Calculated properties

1. ScAl2F9 (space group P-3m1): r²SCAN field gradient Vzz (Sc) -1.42 ×10²¹ V/m², field gradient's asymmetry (Sc) 0.00, quadrupole coupling size (Sc) 7.57 MHz, highest NQR line (Sc) 1.62 MHz, field gradient Vzz (Al) 0.137 ×10²¹ V/m², field gradient's asymmetry (Al) 0.00
2. Zn3AgSr3 (space group #12): r²SCAN field gradient Vzz (Ag) 3.80 ×10²¹ V/m², field gradient's asymmetry (Ag) 0.06
3. Na2Ba2B10O19H2 (space group #5): r²SCAN field gradient Vzz (Ba) -11.2 ×10²¹ V/m², field gradient's asymmetry (Ba) 0.15, quadrupole coupling size (Ba) 64.0 MHz, highest NQR line (Ba) 32.1 MHz, field gradient Vzz (H) 3.22 ×10²¹ V/m², field gradient's asymmetry (H) 0.10
4. RhNi2Co5 (space group #59): r²SCAN field gradient Vzz (Ni) 0.58 ×10²¹ V/m², field gradient's asymmetry (Ni) 0.30, quadrupole coupling size (Ni) 2.25 MHz, highest NQR line (Ni) 1.14 MHz, field gradient Vzz (Rh) 0.91 ×10²¹ V/m², field gradient's asymmetry (Rh) 0.93